Within r2SCAN, Pt5HgP [P4/mmm] is found to have an ε2^inter(3 eV) of 12 and an ε2^inter(5 eV) of 6.5. Within r2SCAN, orthorhombic Sn2AgSr [Cmcm] is found to have an ε2^inter(3 eV) of 17 and an ε2^inter(5 eV) of 4.4. tetragonal RuSrAsF [P4/nmm] was studied in r2SCAN, where its ε2^inter(3 eV) equals 8.0 and its ε2^inter(5 eV) equals 3.2. orthorhombic Pt3Ni2Ta3 [Immm] was studied in r2SCAN, where its ε2^inter(0.5 eV) equals 59, its ε2^inter(0.75 eV) equals 48, its ε2^inter(1 eV) equals 40, its ε2^inter(1.25 eV) equals 38, its ε2^inter(1.5 eV) equals 30 and its ε2^inter(2 eV) equals 29. Within r2SCAN, MgCu8In3 [R3m] is found to have an ε2^inter(3 eV) of 9.5 and an ε2^inter(5 eV) of 5.4. orthorhombic Mg5Sb4 [Cmce] was studied in r2SCAN, where its ε2^inter(3 eV) equals 22 and its ε2^inter(5 eV) equals 7.5. SnBiAs2 [R-3m] was studied in r²SCAN+rVV10, where its ε2^inter(0.5 eV) equals 15, its ε2^inter(0.75 eV) equals 86, its ε2^inter(1 eV) equals 61, its ε2^inter(1.25 eV) equals 95, its ε2^inter(1.5 eV) equals 74 and its ε2^inter(2 eV) equals 34. tetragonal Rh5La2P2 [P4/mmm] was studied in r2SCAN, where its ε2^inter(0.5 eV) equals 43, its ε2^inter(0.75 eV) equals 41, its ε2^inter(1 eV) equals 38, its ε2^inter(1.25 eV) equals 39, its ε2^inter(1.5 eV) equals 34 and its ε2^inter(2 eV) equals 19. Within r2SCAN, triclinic Pt2Rh5Ru2 [P-1] is found to have an ε2^inter(0.5 eV) of 294, an ε2^inter(0.75 eV) of 142, an ε2^inter(1 eV) of 85, an ε2^inter(1.25 eV) of 64, an ε2^inter(1.5 eV) of 52 and an ε2^inter(2 eV) of 33. MgRhGe [I4/mmm] was studied in r2SCAN, where its ε2^inter(3 eV) equals 15 and its ε2^inter(5 eV) equals 7.8. ZrCoGe3 [Cmmm] was studied in r2SCAN, where its ε2^inter(3 eV) equals 18 and its ε2^inter(5 eV) equals 15. Mg2RhIn3 [P63/mmc] was studied in r2SCAN, where its ε2^inter(3 eV) equals 14 and its ε2^inter(5 eV) equals 5.2.